Calculated properties

## VS2 (P-3m1)
LDA results
unit cell volume: 46.60 Å³
number of atoms in the cell: 3
volume per atom: 15.53 Å³

## rhombohedral NaSbP₂S₆ (R3)
r2SCANh results
unit cell volume (hexagonal axes): 735.0 Å³
number of formula units Z: 3

## tetragonal Fe₄Cu₂Al₃Ga₃ (I4/mmm)
SevenNet-0 (machine-learned potential) results
remark: doubtful: it relaxed to a cell whose proportions differ from the given one's by over 8%
unit cell volume: 298.2 Å³
number of formula units Z: 2

## Cs2NpCl6 (Fm-3m)
r2SCAN results
unit cell volume: 1214 Å³
number of formula units Z: 4

## spinel CoFe2O4 (Fd-3m)
r2SCAN+U results
unit cell volume: 604.2 Å³
number of formula units Z: 8
volume per atom: 10.79 Å³

## orthorhombic GdOsB₄ (Pbam)
r2SCAN results
unit cell volume: 248.2 Å³
number of atoms in the cell: 24
volume per atom: 10.34 Å³

## NiCu (Pm-3m)
PBE results
unit cell volume (Z = 1): 22.90 Å³

## AgAc2O4 (I4/mmm)
r2SCAN results
unit cell volume: 232.7 Å³
number of formula units Z: 2

## monoclinic FrPd₂Cl₈ (P2/m)
r2SCAN+rVV10 results
unit cell volume (Z = 1): 316.2 Å³

## Ta5W (C2/m)
r2SCAN+D3(BJ) results
unit cell volume: 208.9 Å³
number of formula units Z: 2
volume per atom: 17.40 Å³

## ZnTi4N3 (P63/mmc)
r2SCAN results
unit cell volume: 179.4 Å³
number of atoms in the cell: 16
volume per atom: 11.21 Å³

## tetragonal CoZr₂GeTe₂ (P4̄m2)
r2SCAN results
unit cell volume (Z = 1): 137.6 Å³

## cubic ScInO₃ (Pm3̄m)
PBEsol results
unit cell volume (5 atoms): 64.54 Å³
volume per atom: 12.91 Å³

## ZrPtCuSn (F-43m)
HSE06 results
unit cell volume: 278.4 Å³
number of formula units Z: 4

## rhombohedral FePtNi₂ (R3̄m)
EAM (force field) results
unit cell volume (hexagonal axes): 143.4 Å³
number of formula units Z: 3

## rhombohedral Tl₃AsSe₃ (R3m)
PET-OMAD-S (machine-learned potential) results
unit cell volume (hexagonal axes): 583.8 Å³
number of atoms in the cell: 21
volume per atom: 27.80 Å³

## rhombohedral Ni₃S₂
r2SCAN results
unit cell volume (hexagonal axes): 197.0 Å³
number of formula units Z: 3

## Cs2SN2 (R-3m)
BEEF-vdW results
unit cell volume (hexagonal axes, Z = 3): 476.8 Å³

## cubic Ba₂RuFeS₆ (Fm3̄m)
r2SCAN results
remark: doubtful
unit cell volume (Z = 4): 881.4 Å³
volume per atom: 22.04 Å³

## tetragonal BaZn₂GaSi (I4mm)
r2SCAN results
unit cell volume (10 atoms): 210.8 Å³
volume per atom: 21.08 Å³

## triclinic Rb₂Al₂O(PO₄)₂ (P1̄)
r2SCAN results
unit cell volume: 232.1 Å³
number of formula units Z: 1

## cubic Mg₃Y (Pm3̄m)
WC results
unit cell volume: 99.17 Å³
number of atoms in the cell: 4

## tetragonal Rh₄Pt₅ (I4/mmm)
LDA results
unit cell volume (18 atoms): 254.2 Å³
volume per atom: 14.12 Å³

## AgCu2PTe4 (I-42m)
r2SCAN results
unit cell volume (Z = 2): 432.4 Å³

## rhombohedral ScLuO₃ (R3̄c)
PBEsol results
unit cell volume (hexagonal axes, 30 atoms): 396.4 Å³

## tetragonal Sr₂Pd₃BiSb₄ (P4̄m2)
r2SCAN+rVV10 results
unit cell volume (10 atoms): 255.6 Å³

## monoclinic CaGe₄O₉ (C2)
LDA results
unit cell volume: 325.9 Å³
number of formula units Z: 2
volume per atom: 11.64 Å³

## trigonal Cr₂C (P3̄m1)
PBEsol results
unit cell volume: 28.55 Å³
number of formula units Z: 1
volume per atom: 9.517 Å³

## tetragonal SrHfPt₂ (P4/mmm)
OFR2 results
unit cell volume (Z = 1): 83.80 Å³

## rhombohedral NiPt (R3̄m)
PBEsol results
unit cell volume (hexagonal axes): 77.99 Å³
number of atoms in the cell: 6

## delafossite CuAlO₂ (R3̄m)
LDA results
unit cell volume (hexagonal axes): 116.2 Å³
number of formula units Z: 3

## hexagonal Ni₃ScF₁₅ (P6₃)
r2SCAN results
unit cell volume (38 atoms): 494.8 Å³